Calculated properties

- monoclinic SrCaNiWO₆ [Pc, No. 7]: r²SCAN+U electron effective mass mn* (density of states) 7.7 m₀, conduction-band effective DOS at 300 K 5.3e+20 cm^-3, energy separation to the next conduction band of the same spin 0.00 eV, hole effective mass mp* 5.7 m₀, m*_DOS,h 8.1 m₀, Nv at 300 K 5.8e+20 cm^-3
- Ruddlesden–Popper La₂Ag₂Ti₃O₁₀: DFT (r2SCAN) electron effective mass mn* (density of states) 1.2 m₀, conduction-band effective DOS at 300 K 3.2e+19 cm^-3, energy separation to the next conduction band 0.31 eV, hole effective mass mp* 3.4 m₀, m*_DOS,h 16 m₀, Nv at 300 K 1.6e+21 cm^-3
- trigonal RbK₂PrV₂O₈ [P-3m1, No. 164]: DFT (r2SCAN) electron effective mass mn* (density of states) 2.5 m₀, conduction-band effective DOS at 300 K 9.8e+19 cm^-3, energy separation to the next conduction band 0.00 eV, hole effective mass mp* 4.8 m₀, m*_DOS,h 12 m₀, Nv at 300 K 1.1e+21 cm^-3
- orthorhombic KHC₄O₄F₂ [Pbcm, No. 57]: r²SCAN+rVV10 electron effective mass mn* (density of states) 1.8 m₀, conduction-band effective DOS at 300 K 6e+19 cm^-3, energy separation to the next conduction band 0.00 eV, hole effective mass mp* 7.1 m₀, m*_DOS,h 11 m₀, Nv at 300 K 9.5e+20 cm^-3
- pyrochlore Pu₂Zr₂O₇: DFT (r2SCAN) electron effective mass mn* (density of states) 6.2 m₀, conduction-band effective DOS at 300 K 3.8e+20 cm^-3, energy separation to the next conduction band of the same spin 0.09 eV, exchange splitting between the conduction band minima of the two spin channels 0.27 eV, hole effective mass mp* 9.4 m₀, m*_DOS,h 7.2 m₀
- Pr3AsS5Cl2 [Cc]: DFT (r2SCAN) electron effective mass mn* (density of states) 1.7 m₀, conduction-band effective DOS at 300 K 5.4e+19 cm^-3, energy separation to the next conduction band 0.27 eV, hole effective mass mp* 2.9 m₀, m*_DOS,h 4.1 m₀, Nv at 300 K 2.1e+20 cm^-3
- rhombohedral SrZnAsCl [R-3m, No. 166]: r²SCAN+rVV10 electron effective mass mn* (density of states) 0.47 m₀, conduction-band effective DOS at 300 K 8.2e+18 cm^-3, energy separation to the next conduction band 1.03 eV, hole effective mass mp* 0.79 m₀, m*_DOS,h 2.1 m₀, Nv at 300 K 7.7e+19 cm^-3
- monoclinic Ca₂Gd₂NiMnO₈ [Cm, No. 8]: r²SCAN+U electron effective mass mn* (density of states) 4.3 m₀, conduction-band effective DOS at 300 K 2.2e+20 cm^-3, energy separation to the next conduction band of the same spin 0.61 eV, exchange splitting between the conduction band minima of the two spin channels 0.81 eV, hole effective mass mp* 0.77 m₀, m*_DOS,h 1.4 m₀